Calculated properties

When TiWO5 (I-4, #82) is calculated with r2SCAN+U, the magnetic moment is 0.00 μB/formula unit.

We ran r2SCAN+rVV10 on Cs2SiTe3 (P42/m, #84) and found that its total spin moment is 0.00 μB/formula unit.